Calculated properties

Cu3POSe3 in Cm, no. 8, Cr atom occupying a Cu lattice site, 4b lattice site, (x, y, z) = (0.17, 0.28, 0.59), growth limit where this defect forms most easily | r²SCAN with HSE06 band edges | formation energy (charge +2, Fermi level at VBM): 3.98 eV | formation energy (charge +1, Fermi level at VBM): 3.23 eV | formation energy (charge 0, Fermi level at VBM): 3.84 eV | formation energy (charge -1, Fermi level at VBM): 5.12 eV | formation energy (charge -2, Fermi level at VBM): 6.59 eV | formation energy (charge -3, Fermi level at VBM): 8.28 eV
InSbO4 in P2_1/c, no. 14, O vacancy, Wyckoff position 4e (0.17, 0.17, 0.37), at the chemical potential limit most favorable to the defect | r²SCAN with HSE06 band edges (remark: further charges may be stable) | formation energy (charge +2, Fermi level at VBM): -2.71 eV | formation energy (charge +1, Fermi level at VBM): -0.73 eV | formation energy (charge 0, Fermi level at VBM): 1.27 eV
Ba2CaWO6 in I4/m, Li on Ca's site, in the growth that favours it most | r²SCAN with HSE06 band edges | formation energy (charge +1, Fermi level at VBM): 0.17 eV | formation energy (charge 0, Fermi level at VBM): 0.96 eV | formation energy (charge -1, Fermi level at VBM): 1.87 eV
CaAs2O6 in P-31m, no. 162, As interstitial, at the allowed chemical potentials that minimize its formation energy | r²SCAN with HSE06 band edges | formation energy (charge +5, Fermi level at VBM): -7.58 eV | formation energy (charge +4, Fermi level at VBM): -5.04 eV | formation energy (charge +3, Fermi level at VBM): -3.88 eV | formation energy (charge +2, Fermi level at VBM): -0.74 eV | formation energy (charge +1, Fermi level at VBM): 1.40 eV | formation energy (charge 0, Fermi level at VBM): 6.00 eV
Dy2O3 in Ia-3, no. 206, Hf atom occupying a Dy lattice site, 24d site (0.28, 0, 0.25), growth conditions most favorable to the defect | r²SCAN with HSE06 band edges | formation energy (charge +1, Fermi level at VBM): -4.46 eV
NaNdTiO4 in P4/nmm, no. 129, Nd vacancy, at the allowed chemical potentials that minimize its formation energy | r²SCAN with HSE06 band edges (remark: The perfect crystal gains by a distortion that a defect or a carrier set off in another calculation, so it is probably unstable at 0 K, and these numbers are for the undistorted form) | formation energy (charge +3, Fermi level at VBM): 4.09 eV | formation energy (charge +2, Fermi level at VBM): 4.22 eV | formation energy (charge 0, Fermi level at VBM): 5.29 eV | formation energy (charge -2, Fermi level at VBM): 8.76 eV | formation energy (charge -3, Fermi level at VBM): 9.19 eV
YBiSe3 in P21/m, Pm on Bi's site, in the growth that favours it most | r²SCAN+rVV10 with HSE06 band edges | formation energy (charge +2, Fermi level at VBM): 0.51 eV | formation energy (charge 0, Fermi level at VBM): 0.12 eV
Cu3GaAl2Se6 in C2, no. 5, Al on the Ga site, at the allowed chemical potentials that minimize its formation energy | r²SCAN with HSE06 band edges | formation energy (charge 0, Fermi level at VBM): -0.02 eV
zincblende InAs in F-43m, no. 216, H atom occupying an As lattice site, at the allowed chemical potentials that minimize its formation energy | r²SCAN+rVV10 with HSE06 band edges (remark: further charges may be stable) | formation energy (charge +2, Fermi level at VBM): 2.01 eV | formation energy (charge 0, Fermi level at VBM): 2.64 eV | formation energy (charge -1, Fermi level at VBM): 3.52 eV
SrZr4(AsO4)6 in R-3, As on Zr's site, site 6c at 0 0 0.36, in the growth that favours it most | r²SCAN with HSE06 band edges (remark: further charges may be stable) | formation energy (charge +1, Fermi level at VBM): -1.43 eV | formation energy (charge -1, Fermi level at VBM): 4.81 eV
Cd3Te2Se in Cc, no. 9, Te on the Cd site, lattice site 4a (0.0 0.24 0.52), growth environment most favourable for its incorporation | r²SCAN+rVV10 with HSE06 band edges | formation energy (charge +2, Fermi level at VBM): 0.91 eV | formation energy (charge +1, Fermi level at VBM): 1.04 eV | formation energy (charge 0, Fermi level at VBM): 1.67 eV | formation energy (charge -1, Fermi level at VBM): 2.95 eV | formation energy (charge -2, Fermi level at VBM): 4.34 eV
Sc2Se2S in C2/m, no. 12, S interstitial, at the allowed chemical potentials that minimize its formation energy | r²SCAN with HSE06 band edges (remark: further charges may be stable) | formation energy (charge 0, Fermi level at VBM): 1.62 eV
SnPO3F in P21/c, F on O's site, site 4e at 0.24 0.58 0.98, in the growth that favours it most | r²SCAN+rVV10 with HSE06 band edges | formation energy (charge +1, Fermi level at VBM): -1.48 eV | formation energy (charge -1, Fermi level at VBM): 3.96 eV
CsLiSO4 in Pnma, no. 62, Mg atom occupying a Li lattice site, at the allowed chemical potentials that minimize its formation energy | r²SCAN with HSE06 band edges (remark: The perfect crystal gains by a distortion that a defect or a carrier set off in another calculation, so it is probably unstable at 0 K, and these numbers are for the undistorted form) | formation energy (charge +1, Fermi level at VBM): -2.78 eV | formation energy (charge 0, Fermi level at VBM): 3.45 eV | formation energy (charge -1, Fermi level at VBM): 10.53 eV
AgCuCdSnSe4 in I-4, no. 82, H interstitial, at the allowed chemical potentials that minimize its formation energy | r²SCAN+rVV10 with HSE06 band edges | formation energy (charge +1, Fermi level at VBM): 0.96 eV | formation energy (charge 0, Fermi level at VBM): 1.57 eV | formation energy (charge -1, Fermi level at VBM): 2.40 eV
tetragonal BaTiO3, Ba vacancy, at the allowed chemical potentials that minimize its formation energy | r²SCAN with HSE06 band edges (remark: By its imaginary polar vibration the perfect crystal would distort at 0 K, and these numbers are for the undistorted form) | formation energy (charge +2, Fermi level at VBM): 2.71 eV | formation energy (charge +1, Fermi level at VBM): 3.19 eV | formation energy (charge -2, Fermi level at VBM): 4.77 eV
YOF in P21/c, interstitial H, in the growth that favours it most | r²SCAN with HSE06 band edges | formation energy (charge +1, Fermi level at VBM): -1.71 eV | formation energy (charge -1, Fermi level at VBM): 5.83 eV
PrErH2Cl4 in P-6m2, no. 187, Pr interstitial, host decomposition products as atomic reservoirs | r²SCAN+rVV10 with HSE06 band edges | formation energy (charge +2, Fermi level at VBM): -4.89 eV | formation energy (charge +1, Fermi level at VBM): -1.39 eV | formation energy (charge 0, Fermi level at VBM): 2.71 eV | formation energy (charge -1, Fermi level at VBM): 7.77 eV
reidite (ZrSiO4), Zr vacancy, at the allowed chemical potentials that minimize its formation energy | r²SCAN with HSE06 band edges | formation energy (charge +1, Fermi level at VBM): 6.89 eV | formation energy (charge 0, Fermi level at VBM): 8.38 eV | formation energy (charge -2, Fermi level at VBM): 12.10 eV | formation energy (charge -3, Fermi level at VBM): 13.55 eV | formation energy (charge -4, Fermi level at VBM): 15.85 eV
CaSc2S4 in Pnma, Li on Ca's site, in the growth that favours it most | r²SCAN with HSE06 band edges (remark: further charges may be stable) | formation energy (charge +1, Fermi level at VBM): 2.01 eV | formation energy (charge 0, Fermi level at VBM): 1.46 eV | formation energy (charge -1, Fermi level at VBM): 1.50 eV
Sr2ZnP2 in Ibam, Sr on Zn's site, in the growth that favours it most | r²SCAN+rVV10 with HSE06 band edges | formation energy (charge 0, Fermi level at VBM): 1.58 eV
Rb3AuGe4 in Pmmn, B on Ge's site, site 4f at 0.55 0.25 0.56, in the growth that favours it most | r²SCAN with HSE06 band edges | formation energy (charge -1, Fermi level at VBM): 2.73 eV
Ag2GaAlS4 in I-4, Al vacancy, in the growth that favours it most | r²SCAN with HSE06 band edges | formation energy (charge +1, Fermi level at VBM): 1.59 eV
2H-WSe2, F interstitial, at the allowed chemical potentials that minimize its formation energy | r²SCAN+rVV10 with HSE06 band edges | formation energy (charge +1, Fermi level at VBM): 2.73 eV | formation energy (charge 0, Fermi level at VBM): 2.25 eV | formation energy (charge -1, Fermi level at VBM): 2.34 eV